DFT results

* AlV3C (Cmcm, No. 63): DFT (r2SCAN) mean Bader basin volume (V) 11.3 Å³, mean Bader basin volume (Al) 16.0 Å³, mean Bader basin volume (C) 10.9 Å³
* Au4SrSi2 (Cmmm, No. 65): DFT (r2SCAN) mean Bader basin volume (Sr) 17.2 Å³, mean Bader basin volume (Au) 22.0 Å³, mean Bader basin volume (Si) 15.1 Å³
* GeNb3O6 (P63/mcm, No. 193): DFT (r2SCAN) mean Bader basin volume (Ge) 17.4 Å³, mean Bader basin volume (Nb) 11.0 Å³, mean Bader basin volume (O) 13.6 Å³
* elpasolite ErNaRb2F6: DFT (r2SCAN) mean Bader basin volume (Rb) 25.5 Å³, mean Bader basin volume (Na) 7.7 Å³, mean Bader basin volume (Er) 12.2 Å³, mean Bader basin volume (F) 16.4 Å³
* Sn2RhBa2 (C2/m, No. 12): DFT (r2SCAN) mean Bader basin volume (Ba) 30.2 Å³, mean Bader basin volume (Rh) 27.6 Å³, mean Bader basin volume (Sn) 36.0 Å³
* Au2Mg3Y (Pmc21, No. 26): DFT (r2SCAN) mean Bader basin volume (Y) 16.7 Å³, mean Bader basin volume (Mg) 7.5 Å³, mean Bader basin volume (Au) 44.2 Å³
* Au7K4Ge2 (R-3m, No. 166): DFT (r2SCAN) mean Bader basin volume (K) 22.1 Å³, mean Bader basin volume (Au) 30.3 Å³, mean Bader basin volume (Ge) 21.1 Å³
* Mn2CaB6 (Immm, No. 71): DFT (r2SCAN) mean Bader basin volume (Ca) 11.7 Å³, mean Bader basin volume (Mn) 9.1 Å³, mean Bader basin volume (B) 8.8 Å³
* RhLa3Ge (Pnma, No. 62): DFT (r2SCAN) mean Bader basin volume (La) 26.1 Å³, mean Bader basin volume (Rh) 31.2 Å³, mean Bader basin volume (Ge) 35.8 Å³
* VZr2Ge2 (P4/mbm, No. 127): DFT (r2SCAN) mean Bader basin volume (Zr) 15.4 Å³, mean Bader basin volume (V) 15.5 Å³, mean Bader basin volume (Ge) 21.7 Å³
* Al5Ir2La (Immm, No. 71): DFT (r2SCAN) mean Bader basin volume (La) 22.6 Å³, mean Bader basin volume (Ir) 38.4 Å³, mean Bader basin volume (Al) 9.8 Å³
* AlCuDy (P-62m, No. 189): DFT (r2SCAN) mean Bader basin volume (Dy) 17.3 Å³, mean Bader basin volume (Cu) 22.8 Å³, mean Bader basin volume (Al) 16.3 Å³
* In5Ir2Ti4 (P2/m, No. 10): DFT (r2SCAN) mean Bader basin volume (Ti) 11.3 Å³, mean Bader basin volume (Ir) 22.2 Å³, mean Bader basin volume (In) 23.5 Å³
* In4Cu2Sr3 (C2/m, No. 12): DFT (r2SCAN) mean Bader basin volume (Sr) 20.5 Å³, mean Bader basin volume (Cu) 25.4 Å³, mean Bader basin volume (In) 33.2 Å³
* K5SiO5H (C2/m, No. 12): DFT (r2SCAN) mean Bader basin volume (K) 19.4 Å³, mean Bader basin volume (H) 3.3 Å³, mean Bader basin volume (Si) 2.9 Å³, mean Bader basin volume (O) 18.8 Å³
* Au2La4N (Cmce, No. 64): DFT (r2SCAN) mean Bader basin volume (La) 24.9 Å³, mean Bader basin volume (Au) 39.1 Å³, mean Bader basin volume (N) 15.4 Å³
* V4SiAs2 (I4/mcm, No. 140): DFT (r2SCAN) mean Bader basin volume (V) 10.8 Å³, mean Bader basin volume (Si) 15.0 Å³, mean Bader basin volume (As) 22.4 Å³
* Ca2Pt3AuZn4 (P-4m2): DFT (r2SCAN) mean Bader basin volume (Ca) 13.7 Å³, mean Bader basin volume (Pt) 26.1 Å³, mean Bader basin volume (Au) 22.7 Å³, mean Bader basin volume (Zn) 14.3 Å³
* Ti3InAl2 (P4/mmm): DFT (r2SCAN) mean Bader basin volume (Ti) 13.4 Å³, mean Bader basin volume (In) 23.4 Å³, mean Bader basin volume (Al) 19.2 Å³
* ZnNi3Ca2P4 (P-4m2, No. 115): DFT (r2SCAN) mean Bader basin volume (Ca) 12.3 Å³, mean Bader basin volume (Ni) 12.7 Å³, mean Bader basin volume (Zn) 12.4 Å³, mean Bader basin volume (P) 18.6 Å³
* yttrium scandate (P63/mmc, No. 194): DFT (r2SCAN) mean Bader basin volume (Y) 12.4 Å³, mean Bader basin volume (Sc) 9.2 Å³, mean Bader basin volume (O) 15.3 Å³
* Ti4AgGaC2 (P63/mmc): DFT (r2SCAN) mean Bader basin volume (Ti) 9.9 Å³, mean Bader basin volume (Ag) 23.2 Å³, mean Bader basin volume (Ga) 21.9 Å³, mean Bader basin volume (C) 13.1 Å³
* AlCr4V (F-43m, No. 216): DFT (r2SCAN) mean Bader basin volume (V) 11.2 Å³, mean Bader basin volume (Cr) 13.5 Å³, mean Bader basin volume (Al) 9.0 Å³
* CoZnF4 (C2/c, No. 15): r2SCAN+U mean Bader basin volume (Zn) 8.7 Å³, mean Bader basin volume (Co) 9.6 Å³, mean Bader basin volume (F) 11.8 Å³
* Hf6GaN3 (P21/m, No. 11): DFT (r2SCAN) mean Bader basin volume (Ga) 23.7 Å³, mean Bader basin volume (Hf) 15.6 Å³, mean Bader basin volume (N) 11.9 Å³
* tin(II) hydrogen phosphate (P21/c, No. 14): r2SCAN+rVV10 mean Bader basin volume (Sn) 22.9 Å³, mean Bader basin volume (H) 1.3 Å³, mean Bader basin volume (P) 2.8 Å³, mean Bader basin volume (O) 15.2 Å³
* Sn6Fe4Sr (Fmm2, No. 42): DFT (r2SCAN) mean Bader basin volume (Sr) 19.2 Å³, mean Bader basin volume (Fe) 14.0 Å³, mean Bader basin volume (Sn) 26.8 Å³
* ZrPt (Cmcm): DFT (r2SCAN) mean Bader basin volume (Zr) 13.4 Å³, mean Bader basin volume (Pt) 24.9 Å³
* RbCsSiO3 (C2/m, No. 12): DFT (r2SCAN) mean Bader basin volume (Cs) 34.2 Å³, mean Bader basin volume (Rb) 25.5 Å³, mean Bader basin volume (Si) 3.1 Å³, mean Bader basin volume (O) 18.3 Å³
* LuRu2 (P63/mmc): DFT (r2SCAN) mean Bader basin volume (Lu) 13.8 Å³, mean Bader basin volume (Ru) 18.6 Å³
* C3H3Cu3I3N3 (Pnma, No. 62): r2SCAN+rVV10 mean Bader basin volume (Cu) 15.6 Å³, mean Bader basin volume (C) 7.8 Å³, mean Bader basin volume (N) 13.6 Å³, mean Bader basin volume (H) 6.1 Å³, mean Bader basin volume (I) 42.6 Å³
* SnFeMn2O6 (P1, No. 1): r2SCAN+U mean Bader basin volume (Mn) 8.9 Å³, mean Bader basin volume (Fe) 8.0 Å³, mean Bader basin volume (Sn) 10.2 Å³, mean Bader basin volume (O) 12.4 Å³